Formula & Symmetry & Theory & Optical reflectivity R at 450 nm [%] & Optical reflectivity R at 550 nm [%] & Optical reflectivity R at 633 nm [%] & Optical reflectivity R at 650 nm [%] \\
\hline
Ba$_{3}$Ag$_{4}$Ge$_{4}$ & No. 71 & r²SCAN & 40 & 40 & 43 & 43 \\
AuGeSi & No. 25 & r²SCAN & 44 & 44 & 47 & 48 \\
Pt$_{2}$ZrIn & No. 225 & r²SCAN & 35 & 36 & 37 & 39 \\
Ta10Ga6C & P-31m & r²SCAN & 50 & 55 & 53 & 52 \\
ScTi2Pt9 & P4/mmm & r²SCAN & 61 & 63 & 59 & 59 \\
Ca$_{2}$ZnP & No. 38 & r²SCAN & 37 & 42 & 34 & 34 \\
Hf$_{3}$CoTe & No. 11 & r²SCAN & 49 & 50 & 50 & 50 \\
ordered Rb$_{0.5}$Na$_{0.5}$AlSi & No. 99 & r²SCAN & 46 & 40 & 40 & 41 \\